First-principles data

Within r²SCAN+rVV10, AlInAu2Se4 in I-4 is found to have a ηQ(Se) of 0.94.

Sc2Te2S2O13 in P-1 was studied in r²SCAN shifted to the HSE06 gap, where its refractive index in the long-wavelength limit equals 1.85, its high-frequency dielectric constant equals 3.43, its optical constant n at 589 nm equals 1.88, its birefringence Δn at long wavelengths equals 0.084, its Δn(589 nm) equals 0.095 and its νd equals 36.

Ta4BTe5 in C2/m was studied in r2SCAN, where its mean atoms-in-molecules (AIM) charge on Ta equals 1.33 e, its mean atoms-in-molecules (AIM) charge on B equals -1.86 e and its mean atoms-in-molecules (AIM) charge on Te equals -0.69 e.

Within r²SCAN+rVV10, Rb3InP2 in P-1 is found to have a centroid of the occupied P 3p PDOS (E_VBM = 0) of -1.31 eV.

A vanadium dopant on a Ga site in SC16 GaAs (1 in 16) was studied in HSE06, where its calculated widest band gap in the vicinity of the Fermi level equals 0.415 eV, its calculated ε(lowest unoccupied) − ε(highest occupied) equals 0.415 eV, its total spin moment per cell equals 2 μ_B and its maximum local spin moment equals 2.094 μ_B. In the lab, undoped GaAs (sphalerite, F-43m) shows a band gap of 1.43 eV (at Γ).

Within r2SCAN, AlMnNa2S4 in I-4 is found to have an energy above the hull (EAH) of 67 meV per atom, a cohesive energy (E_coh) of 3.82 eV per atom and a density of 2.47 g/cc.

Within r2SCAN, ZnPdIrHf in F-43m is found to have an imaginary part of the dielectric constant due to interband transitions at 0.5 eV of 40, an imaginary part of the dielectric constant due to interband transitions at 0.75 eV of 45, an imaginary part of the dielectric constant due to interband transitions at 1 eV of 40, an imaginary part of the dielectric constant due to interband transitions at 1.25 eV of 24, an imaginary part of the dielectric constant due to interband transitions at 1.5 eV of 13 and an imaginary part of the dielectric constant due to interband transitions at 2 eV of 10.

MnCo2Ge in Fm-3m (-1.5% biaxial strain in the (001) plane) was studied in r2SCAN, where its magnetic moment per atom equals 1.25 μ_B/atom. In experiments on unstrained MnCo2Ge (Fm-3m), the saturation moment per atom is 1.33 μB (bulk).

Within r2SCAN, Cd4MgTe5 in I-4m2 is found to have a softest optical mode frequency at q = 0 (negative if unstable) of 29.92 1/cm, a direction-averaged optical dielectric constant of 6.877 and a directionally averaged long-wavelength refractive index of 2.623.

Within r2SCAN, titanium monoantimonide on SiGe(001) is found to have an energy per unit interface area of 0.65 J m-2.

UCdLi2Cl8 in P2/m was studied in r²SCAN+U, where its U-projected spin moment magnitude from a calculation with spin-orbit coupling equals 1.76 μ_B and its total spin moment M_spin with spin–orbit coupling (SOC) equals 1.90 μB per formula unit.

Within r²SCAN+rVV10, Pa2LiNa3Se6 in C2/m is found to have a Pa-projected spin moment magnitude from a calculation with spin-orbit coupling of 0.89 μ_B.

Sc2TaB6 in P6/mmm was studied in r2SCAN, where its imaginary part of the dielectric constant due to interband transitions at 0.5 eV equals 8.3, its imaginary part of the dielectric constant due to interband transitions at 0.75 eV equals 5.3, its imaginary part of the dielectric constant due to interband transitions at 1 eV equals 6.8, its imaginary part of the dielectric constant due to interband transitions at 1.25 eV equals 11, its imaginary part of the dielectric constant due to interband transitions at 1.5 eV equals 15 and its imaginary part of the dielectric constant due to interband transitions at 2 eV equals 16.

Ga2SbS4(1 0 0) in I4/m (14.4 Å film) was studied in rev-vdW-DF2 (remark: doubtful: it includes the strain energy of another functional's geometry), where its E_surf equals 0.33 J m-2.

Within r²SCAN+rVV10, NbAgCs2Te4(0 1 1) in Fddd is found to have an E_surf of 0.20 J m-2.

Al5As3Se3 in Pmm2 (at 300 K) was studied in r2SCAN, where its median vg of heat-carrying phonons along the direction of lowest κ equals 1.6 km s⁻¹ and its median relaxation time τ of the heat carriers in the most thermally resistive direction equals 60 ps.

Ca5Au6 in Immm was studied in r2SCAN, where its absorption cross section per unit volume of a small sphere in water from 400 to 700 nm equals 28 μm²/μm³ and its absorption cross section per unit volume of a small sphere in water from 700 to 1350 nm equals 11 μm²/μm³.

Within HSE06+SOC, electrons in BaGa2Sb2O7 in R32 is found to have a (PF/τ)_max (300 K) of 14 ×10¹⁰ W/(m K² s), a (PF/τ)_max (600 K) of 27 ×10¹⁰ W/(m K² s) and a (PF/τ)_max (900 K) of 36 ×10¹⁰ W/(m K² s).

Ga3CuTi2 in Fmmm was studied in r2SCAN, where its 3d orbital population per Ti atom (occupied states) equals 3.0, its Ti 3d-band center vs. EF (occupied states) equals -1.73 eV, its 3d orbital population per Cu atom (occupied states) equals 9.7, its Cu 3d-band center vs. EF (occupied states) equals -3.67 eV, its 4s orbital population per Ga atom (occupied states) equals 1.1 and its Ga 4s-band center vs. EF (occupied states) equals -7.47 eV.

Within r²SCAN+SOC, electron carriers in CdCu2SiTe2S2 in Fmm2 (remark: The undoped crystal's own electrons and holes change the coefficient by 10 μV/K or more up to 10¹⁹ per cm³ at 900 K, and the second set's often at heavier doping and lower temperature too. Those values hang on the gap, and on giving electrons and holes the same relaxation time. r2SCAN usually makes a gap too narrow. HSE06 gives these bands a gap of 1.14 eV) is found to have a (PF/τ)_max (300 K) of 3.9 ×10¹⁰ W/(m K² s), a (PF/τ)_max (600 K) of 11 ×10¹⁰ W/(m K² s) and a (PF/τ)_max (900 K) of 22 ×10¹⁰ W/(m K² s).

RbK2PuO5 in Immm was studied in r²SCAN+U, where its volume equals 18.4 Å3/atom.

GeSe2O6 in Pa-3 was studied in r2SCAN, where its specific heat capacity at 300 K equals 0.500 J/(g K).

99Ru Mössbauer spectroscopy of Ru4MnTi3 in P4/mmm was studied in r2SCAN, where its ⟨δ⟩ relative to Ru metal equals -0.03 mm/s.

FeBiO4 in I41md was studied in r²SCAN+U, where its Fe-projected spin moment magnitude from a calculation with spin-orbit coupling equals 3.99 μ_B.